Computed values

Calculations on Ti3AuH3 (space group Pm-3n) with r²SCAN yield a Fermi-level density of states of 0.34 per eV per atom.
With r²SCAN, we obtain for hafnium zirconium nickel arsenide (Hf2ZrNi4As4) (space group Pm) an atomic volume of 15.9 A^3/atom.